Computed values

MACE-MPA-0 (machine-learned potential) predicts that tetragonal WPd₄ (I4/m) has a conventional cell volume of 152.5 Å³, a number of atoms in the cell of 10 and a volume per atom of 15.25 Å³.

r2SCAN predicts that hexagonal ReB₂ (P6/mmm) has a conventional cell volume (Z = 1) of 25.92 Å³.

PET-MAD-S 1.6 (machine-learned potential) predicts that CsScTe2 (P63/mmc) has a conventional cell volume (Z = 2) of 288.3 Å³.

r²SCAN+U predicts that tetragonal MgNi₂O₄ (I4₁/a) has a conventional cell volume of 277.8 Å³ and a number of formula units Z of 4.

HSE06+D3 predicts that As2S3 (P21/c) has a conventional cell volume of 435.6 Å³ and a number of atoms in the cell of 20.

PET-OMAD-S (machine-learned potential) predicts that tetragonal HfTiNi₂Sn₂ (P4̄m2) has a conventional cell volume of 105.9 Å³ and a number of formula units Z of 1.

PET-OMat-S (machine-learned potential) predicts that hexagonal CaY₃ (P6̄m2) has a conventional cell volume (Z = 1) of 138.1 Å³.

MACE-MPA-0 (machine-learned potential) predicts that tetragonal Pd₂AgSn (P4/mmm) has a conventional cell volume of 69.91 Å³ and a number of formula units Z of 1.

SCAN+rVV10 predicts that rhombohedral CsScSSe (R3m) has a conventional cell volume (hexagonal axes, 12 atoms) of 326.6 Å³.

r2SCAN gives Lu3Si3C2H (P-62m) a conventional cell volume (9 atoms) of 124.6 Å³.

WC gives monoclinic Cd₂HgZnTe₄ (Cm) a conventional cell volume (16 atoms) of 534.8 Å³.

Stillinger-Weber (force field) gives triclinic Cd₈S₂Te₃Se₃ (P1) a conventional cell volume of 465.9 Å³ and a number of formula units Z of 1.